Computed values

We ran PET-OMAD-S (machine-learned potential) on PdNiGe (space group P4/nmm) and found that its cell volume V (6 atoms) is 79.53 Å³ and its volume per atom is 13.26 Å³.